Task: estimate the r2SCAN+U, by a search for non-collinear orders result for Rh4FeCuLi2O9 (#187).
Answer: net moment with spins free to turn 0.00 μB per formula unit